DFT results

We ran r²SCAN with HSE06 band edges on Ni3Ga on amorphous Al2O3 (remark: a learned potential made the glass; doubtful) and found that its barrier height Φ<sub>Bp</sub> is 4.115 eV.

We ran HSE06 on chlorine substituting for sulfur in SrS<sub>3</sub> in P-42<sub>1</sub>m, tetragonal (site 4e at 0.18 0.68 0.47) and found that its (0/+) level relative to the valence band maximum is 0.68 eV, its (0/+) level's depth below the conduction band minimum is 1.91 eV, its (-/0) level relative to the valence band maximum is 1.19 eV and its (-/0) level's depth below the conduction band minimum is 1.40 eV.

When a X<sub>1</sub>-La<sub>2</sub>SiO<sub>5</sub>(10-1)/orthorhombic Ca<sub>2</sub>Si(001) stack is calculated with r²SCAN+rVV10 with HSE06 band edges, the valence band offset of La<sub>2</sub>SiO<sub>5</sub> with respect to Ca<sub>2</sub>Si is -4.32 eV and the conduction band offset of La<sub>2</sub>SiO<sub>5</sub> with respect to Ca<sub>2</sub>Si is 1.25 eV.

When PdIn2F5 in P4/mmm (+1% biaxial strain in the (001) plane) is calculated with LAK, the density of electronic states g(E) within roughly 0.2 eV on either side of the Fermi level is 0.067 states/eV per atom.

When P63/mmc Ta2GaC(0001) on R-3c GaF3(0001), fit 2 is calculated with r²SCAN+rVV10 with HSE06 band edges (remark: this method failed a lab check: a barrier's change between two metals on one substrate), the barrier height Φ<sub>Bn</sub> is 1.39 eV and the barrier height Φ<sub>Bp</sub> is 6.37 eV.

We ran r²SCAN+U on ZnVF6 in C2/m and found that its m<sub>e</sub>* is 27.00 m0.

When Na3HoCl6 in P2_1/c, #14 is calculated with r²SCAN+rVV10, the c<sub>V</sub>(298 K) is 0.532 J g⁻¹ K⁻¹.

We ran r²SCAN+D3(BJ) on TiSn<sub>2</sub>NbSe<sub>8</sub> in P3m1, trigonal (-3% biaxial strain in the (0001) plane) and found that its calculated bandgap is 0.0 eV.

When MoCoNi<sub>2</sub> in Cmcm, orthorhombic is calculated with r²SCAN, the ρλ along the worst axis is 23.8 ×10⁻¹⁶ Ω m².

We ran r²SCAN+U+rVV10 on V3As2O9 in P4bm (at 300 K) and found that its phonon thermal conductivity (κ<sub>ph</sub>) is 7.2 W m-1 K-1, its isotopically pure κ<sub>ph</sub> is 7.2 W m-1 K-1, its κ<sub>lat</sub> (grain size 100 nm) is 4.2 W m-1 K-1, its lattice thermal diffusivity is 2.9 mm²/s, its constant-volume volumetric heat capacity ρc_v is 2.47 MJ/(m³ K) and its heat-capacity-weighted anharmonic linewidth-to-frequency ratio in percent is 1.4.

When NaInTe<sub>2</sub> in I-42d, tetragonal is calculated with optB88-vdW, the softest optical mode frequency at q = 0 (negative if unstable) is 34.34 cm⁻¹.

When Sr2ZnIn2 in Amm2 is calculated with r²SCAN, the wavelength of the dip in reflectivity is 460 nm and the dip reflectance is 47 %.

We ran HSE06+D3(BJ) on Zr<sub>2</sub>Pt<sub>2</sub>Se<sub>7</sub>Te in P3m1, trigonal (+1.5% uniaxial strain along [1-100]) and found that its average volume per atom is 22 A^3/atom.

We ran r²SCAN+rVV10 on RbTl2Cu2Br7 in R32 and found that its Cu spin moment magnitude (with SOC) is 0.45 Bohr magnetons, its Br spin moment magnitude (with SOC) is 0.10 Bohr magnetons and its net spin moment with SOC is 1.94 μB per formula unit.

We ran r²SCAN+rVV10 and r²SCAN on SbSiSe<sub>3</sub> in R-3, rhombohedral and found that its peak center of the strongest Raman line is 149 cm⁻¹, its % of total integrated Raman intensity in the dominant peak is 42, its scattering efficiency of the strongest Raman line is 11000 ×10⁻⁹ per cm per sr, its summed Raman efficiency ΣS_i (all peaks) is 26000 ×10⁻⁹ per cm per sr and its mean ε<sub>∞</sub> is 11.09.

We ran r²SCAN on a (10-14)-oriented surface of LiScS<sub>2</sub> in R-3m, rhombohedral (LiScS<sub>2</sub>-terminated, with LiScS<sub>2</sub> beneath, from the bulk band edges) and found that its surface electron affinity (EA) is 3.8 eV.

When C<sub>4</sub>H<sub>12</sub>BN in P-1, triclinic is calculated with r²SCAN+rVV10, the stiffness coefficient c<sub>24</sub> is 3.3 GPa, the stiffness coefficient c<sub>25</sub> is 0.7 GPa, the stiffness coefficient c<sub>26</sub> is 1.5 GPa, the stiffness coefficient c<sub>34</sub> is 2.5 GPa, the stiffness coefficient c<sub>35</sub> is 1.1 GPa and the stiffness coefficient c<sub>36</sub> is 2.3 GPa.

When ScRu2Si in Fm-3m is calculated with r²SCAN, the imaginary dielectric function ε<sub>2</sub> (interband only) at 0.5 eV is 69, the imaginary dielectric function ε<sub>2</sub> (interband only) at 0.75 eV is 26, the imaginary dielectric function ε<sub>2</sub> (interband only) at 1 eV is 15, the imaginary dielectric function ε<sub>2</sub> (interband only) at 1.25 eV is 7.1, the imaginary dielectric function ε<sub>2</sub> (interband only) at 1.5 eV is 3.5 and the imaginary dielectric function ε<sub>2</sub> (interband only) at 2 eV is 12.

When a (010)-oriented surface of Pd<sub>2</sub>In in Pnma, orthorhombic (10.4 Å film) is calculated with HSE06 (remark: doubtful: it includes the strain energy of another functional's geometry), the γ<sub>surf</sub> is 1.3 J/m2.

We ran r²SCAN+rVV10 on C6H12N2O2S in P-1 and found that its rigidity modulus is 9.3 GPa, its elastic modulus is 22.9 GPa, its negative ratio of transverse to axial strain is 0.23, its D<sub>calc</sub> is 1.54 g/cm3, its K is 13.8 GPa and its universal anisotropic index is 0.51.

We ran r²SCAN on NaAlW<sub>2</sub>O<sub>8</sub> in C2/c, monoclinic and found that its rigidity modulus is 23.3 GPa, its elastic modulus is 59.5 GPa, its negative ratio of transverse to axial strain is 0.27, its D<sub>calc</sub> is 5.40 g/cm3, its K is 36.2 GPa and its universal anisotropic index is 2.8.

When Ag<sub>2</sub>CdO<sub>4</sub> in I4<sub>1</sub>/amd, tetragonal is calculated with r²SCAN + spin-orbit coupling (remark: The undoped crystal's own electrons and holes change the coefficient by 10 μV/K or more up to 10¹⁸ per cm³ at 600 K and up to 10²⁰ at 900 K, and the second set's often at heavier doping and lower temperature too. Those values, of which some even have their sign reversed, hang on the gap, and on giving electrons and holes the same relaxation time. r2SCAN usually makes a gap too narrow. HSE06 gives these bands a gap of 1.99 eV), the intrinsic thermopower at 600 K is -264 μV/K and the intrinsic thermopower at 900 K is -204 μV/K.

We ran PBEsol on ordered SrS<sub>0.25</sub>Se<sub>0.75</sub> in P4/mmm, tetragonal and found that its softest optical mode frequency at q = 0 (negative if unstable) is 50.02 cm⁻¹, its mean clamped-ion dielectric constant is 5.258, its mean phonon thermal conductivity κ<sub>ph</sub> at a temperature of 300 K is 8.834 W m-1 K-1, its basal-plane (⊥ c) lattice thermal conductivity at T = 300 K is 9.700 W m-1 K-1, its lattice contribution to the c-axis thermal conductivity at 300 K is 7.102 W m-1 K-1 and its isotropic average of the lattice thermal conductivity tensor at 300 K in the absence of isotopic disorder is 9.105 W m-1 K-1.

We ran r²SCAN on MgSnN<sub>2</sub> in I-42d, tetragonal and found that its Sn 5s PDOS per atom integrated over occupied states is 1.0, its mean energy of the filled tin 5s states measured from the valence band edge is -7.87 eV, its Sn 5p PDOS per atom integrated over occupied states is 1.2, its mean energy of the filled tin 5p states measured from the valence band edge is -2.94 eV, its N 2p PDOS per atom integrated over occupied states is 4.6 and its mean energy of the filled nitrogen 2p states measured from the valence band edge is -1.86 eV.